With r2SCAN with HSE06 band edges, we obtain for Sr$_{\mathrm{Y}}$ in C-type yttria (lattice site 8a (0 0 0), growth environment most favourable for its incorporation) (remark: further charges may be stable) a defect formation energy at mid-gap of -0.01 eV.
With r2SCAN with HSE06 band edges, we obtain for I$_{\mathrm{As}}$ in cubic gallium arsenide (at the chemical potential limit most favorable to the defect) a defect formation energy at mid-gap of 2.01 eV.
With r2SCAN with HSE06 band edges, we obtain for In on Ca's site in CaIn2F8 [C2/m] (in the growth that favours it most) a defect formation energy at mid-gap of -1.74 eV.
Calculations on Li$_{\mathrm{Zn}}$ in MgZn$_{2}$O$_{3}$ [Imm2] (at the chemical potential limit most favorable to the defect) with r2SCAN with HSE06 band edges (remark: further charges may be stable) yield a defect formation energy at mid-gap of 0.90 eV.
With r2SCAN with HSE06 band edges, we obtain for H$_{\mathrm{i}}$ in wolframite-type gallium tantalate (at the chemical potential limit most favorable to the defect) (remark: further charges may be stable) a defect formation energy at mid-gap of 0.03 eV.
With r2SCAN with HSE06 band edges, we obtain for F$_{\mathrm{O}}$ in InAlO$_{3}$ [P6$_{3}$/mmc] (4f position, fractional coordinates 1/3, 2/3, 0.09, growth conditions that best promote this defect) a defect formation energy at mid-gap of -0.40 eV.
With r2SCAN with HSE06 band edges, we obtain for Cu on Zn's site in wurtzite ZnO [P63mc] (in the growth that favours it most) a defect formation energy at mid-gap of 0.87 eV.
With r2SCAN+rVV10 with HSE06 band edges, we obtain for interstitial H in K2AgSbS4 [Pnn2] (in the growth that favours it most) (remark: further charges may be stable) a defect formation energy at mid-gap of 1.24 eV.